Computed values

Within r2SCAN shifted to the HSE06 gap, K$_{3}$Sc$_{3}$TcO$_{8}$ (R$\bar{3}$m, No. 166) is found to have a refractive index at long wavelengths of 1.89, an electronic permittivity of 3.56, a refractive index at 589 nm of 1.92, a birefringence at long wavelengths of 0.139, a birefringence at 589 nm of 0.156 and a Abbe number of 32. Within r2SCAN+rVV10, K$_{2}$Tl$_{2}$HgBr$_{6}$ (C2/m, No. 12) is found to have a band centre from the valence band top (filled shells, Hg 5d) of -5.74 eV, an electrons per atom (filled shells, Br 4p) of 5.6 and a band centre from the valence band top (filled shells, Br 4p) of -1.61 eV. Within r2SCAN+rVV10 with HSE06 band edges, the point defect $\mathrm{Sb_{Ge}}$ in CuInGeSe$_{4}$ (I$\bar{4}$, No. 82) is found to have a zero phonon line (hole capture at charge -1) of 0.90 eV, a relaxation energy (hole capture at charge -1) of 0.30 eV, a mean phonon energy (hole capture at charge -1) of 12 meV, a lower bound on the Huang Rhys factor (hole capture at charge -1) of 25.2, a classical barrier to nonradiative capture (hole capture at charge -1) of 0.31 eV and an emission peak if radiative (hole capture at charge -1) of 0.60 eV. Within HSE06, GaB$_{3}$N$_{4}$ (Pm, No. 6) (on the lattice of ScB3N4) is found to have a computed smallest direct gap of 2.819 eV. BaRhAuSb$_{2}$ (P4/nmm, No. 129) was studied in r2SCAN+rVV10, where its density equals 9.31 g/cm³. The point defect $\mathrm{Se_{Al}}$ in Ag$_{2}$Al$_{2}$TeSe$_{3}$ (C2, No. 5) was studied in r2SCAN+rVV10 with HSE06 band edges (remark: further charges may be stable), where its emission width at 300 K (electron capture at charge 0) equals 0.30 eV. Within MACE-MPA-0 (machine-learned potential), Ba$_{2}$C$_{2}$Te (C2/m, No. 12) (remark: doubtful: it relaxed to a cell whose proportions differ from the given one's by over 8%; without LO-TO splitting) is found to have a highest zone-center phonon frequency of 1771 cm-1. Within r²SCAN, the point defect $\mathrm{V_{Ir}}^{0}$ in Sm$_{5}$Ir$_{3}$ (P4/ncc, No. 130) (remark: 4f moments left out) is found to have a change of the net moment by a vacancy of 0.00 μB. Within r2SCAN with HSE06 band edges, the point defect $\mathrm{Cl_{O}}$ in CuNb$_{13}$O$_{33}$ (C2/m, No. 12) (site 4i at 0.2 0 0.53) (remark: further charges may be stable; By its imaginary polar vibration the perfect crystal would distort at 0 K, and these numbers are for the undistorted form) is found to have a transition level below conduction band (+1/0) of 0.00 eV. Within r²SCAN, the (110) surface of Y5Ge6 (Cmmm) (ending in Ge over Y, Ge and Y) is found to have a tensile surface stress averaged over directions of 2.1 N/m. Within r²SCAN, Hf2Zr5C3N4 (R3m) (at 4 GPa) is found to have a density of states within about 0.4 eV of the Fermi level of 0.230 states/eV per atom. The 99Ru Mössbauer spectrum of YSc$_{2}$Ru$_{3}$ (P4/mmm, No. 123) was studied in r²SCAN, where its mean isomer shift against Ru metal equals -0.15 mm/s. Ge vacancy ($\mathrm{V_{Ge}}$) diffusion in germanium dioxide (rutile, -4 charge state) was studied in CCSD(T) embedded in RPA+ (remark: not checked against measurements), where its migration barrier (one hop, over the second shortest distance, 3.43 Å) equals 3.06 eV. Within r²SCAN, Zr2VIr3 (P63/mmc) is found to have a unscreened plasma energy of free electrons of 3.11 eV, a least unscreened plasma energy over polarisations of 2.50 eV, a lowest plasmon of 16.34 eV, a sunlight absorbed by an opaque piece of 39 %, a daylight through a 10 nm film of 14 % and a width of hyperbolic range of 0.00 eV. Within r²SCAN, La$_{2}$Pt$_{9}$Ga$_{16}$ (Immm, No. 71) is found to have a nearest neighbours (Pt–Ga) of 2.49 Å and a nearest neighbours (La–Ga) of 3.24 Å. Within r2SCAN+rVV10, cubic GaP(110)/tetragonal CdZnTe$_{2}$(100) [zincblende (110)] is found to have a work of separation of 0.491 J/m², a shortest distance across of 2.49 Å and an interface dipole of 0.250 eV.